Computed values

Fe3Ni4 (space group Immm) | r2SCAN meta-GGA | mean phonon frequency (Fe): 209 cm-1 | mean phonon frequency (Ni): 199 cm-1
TiFeRhAl (space group F-43m, #216) | r2SCAN meta-GGA | mean phonon frequency (Ti): 268 cm-1 | mean phonon frequency (Fe): 235 cm-1 | mean phonon frequency (Rh): 193 cm-1 | mean phonon frequency (Al): 323 cm-1
Ca2As (space group I4/mmm, #139) | r2SCAN+rVV10 | mean phonon frequency (Ca): 158 cm-1 | mean phonon frequency (As): 120 cm-1
Mg3NiO4 (space group Cmmm, #65) | r2SCAN+U | mean phonon frequency (Mg): 351 cm-1 | mean phonon frequency (Ni): 230 cm-1 | mean phonon frequency (O): 446 cm-1
CoTa2F12 (space group P-1, #2) | r2SCAN+U+rVV10 | mean phonon frequency (Co): 220 cm-1 | mean phonon frequency (Ta): 178 cm-1 | mean phonon frequency (F): 324 cm-1
high-temperature clinoenstatite (MgSiO3) (space group C2/c, #15) | r2SCAN meta-GGA | mean phonon frequency (Mg): 326 cm-1 | mean phonon frequency (Si): 597 cm-1 | mean phonon frequency (O): 522 cm-1
Hf7ZrO16 (space group I-4m2, #119) | r2SCAN meta-GGA | mean phonon frequency (Hf): 150 cm-1 | mean phonon frequency (Zr): 219 cm-1 | mean phonon frequency (O): 460 cm-1
Rb2LiLa(BO3)2 (space group P2_1/c, #14) | r2SCAN meta-GGA | mean phonon frequency (Rb): 83 cm-1 | mean phonon frequency (Li): 473 cm-1 | mean phonon frequency (La): 139 cm-1 | mean phonon frequency (B): 895 cm-1 | mean phonon frequency (O): 439 cm-1
Ba7Ga(BO3)6 (space group R-3, #148) | r2SCAN meta-GGA | mean phonon frequency: 428 cm-1 | Debye temperature of the mean phonon frequency: 821 K | widest phonon gap: 226 cm-1 | zero point energy: 79.6 meV/atom | isochoric specific heat at 298 K: 0.409 J/(g K)
FeSi4P4 (space group P1) | r2SCAN meta-GGA | mean phonon frequency (Fe): 282 cm-1 | mean phonon frequency (Si): 344 cm-1 | mean phonon frequency (P): 337 cm-1
MnTe2O5 (space group P42/nbc) | r2SCAN+U | mean phonon frequency (Mn): 174 cm-1 | mean phonon frequency (Te): 177 cm-1 | mean phonon frequency (O): 416 cm-1
CaHfSi2O7 (space group C2, #5) | r2SCAN meta-GGA | mean phonon frequency (Ca): 216 cm-1 | mean phonon frequency (Hf): 164 cm-1 | mean phonon frequency (Si): 593 cm-1 | mean phonon frequency (O): 500 cm-1
A-site-ordered perovskite NdCu3Fe4O12 | r2SCAN+U | mean phonon frequency (Nd): 130 cm-1 | mean phonon frequency (Cu): 269 cm-1 | mean phonon frequency (Fe): 248 cm-1 | mean phonon frequency (O): 443 cm-1
C9H6N12S4Zn4 (space group R3m, #160) | r2SCAN+rVV10 | mean phonon frequency (Zn): 179 cm-1 | mean phonon frequency (C): 855 cm-1 | mean phonon frequency (N): 698 cm-1 | mean phonon frequency (H): 1663 cm-1 | mean phonon frequency (S): 242 cm-1
NbRhSn (space group F-43m) | r2SCAN meta-GGA | mean phonon frequency (Nb): 185 cm-1 | mean phonon frequency (Rh): 182 cm-1 | mean phonon frequency (Sn): 154 cm-1
pyrite FeS2 (space group Pa-3, #205) | r2SCAN meta-GGA | mean phonon frequency (Fe): 286 cm-1 | mean phonon frequency (S): 348 cm-1
Sr2Pt(OH)8 (space group P2_1/c, #14) | r2SCAN meta-GGA | mean phonon frequency (Sr): 131 cm-1 | mean phonon frequency (Pt): 183 cm-1 | mean phonon frequency (O): 408 cm-1 | mean phonon frequency (H): 1673 cm-1
Ba2MnScTe5 (space group Cmc2_1, #36) | r2SCAN+rVV10 | mean phonon frequency (Ba): 81 cm-1 | mean phonon frequency (Mn): 165 cm-1 | mean phonon frequency (Sc): 165 cm-1 | mean phonon frequency (Te): 88 cm-1
GaTe (space group R-3m) | r2SCAN+rVV10 | mean phonon frequency (Ga): 163 cm-1 | mean phonon frequency (Te): 106 cm-1
Sr2AuN (space group Cmcm, #63) | r2SCAN meta-GGA | mean phonon frequency (Sr): 126 cm-1 | mean phonon frequency (Au): 48 cm-1 | mean phonon frequency (N): 315 cm-1
Fe7Co (space group P4/mmm, #123) | r2SCAN meta-GGA | mean phonon frequency (Fe): 225 cm-1 | mean phonon frequency (Co): 224 cm-1
AlN (space group R3m, #160) | r2SCAN meta-GGA | mean phonon frequency (Al): 438 cm-1 | mean phonon frequency (N): 626 cm-1
Mn2FeNbO6 (space group R3) | r2SCAN+U | mean phonon frequency (Mn): 188 cm-1 | mean phonon frequency (Fe): 237 cm-1 | mean phonon frequency (Nb): 241 cm-1 | mean phonon frequency (O): 411 cm-1
AlB2-type HfB2 (space group P6/mmm) | r2SCAN meta-GGA | mean phonon frequency (Hf): 172 cm-1 | mean phonon frequency (B): 634 cm-1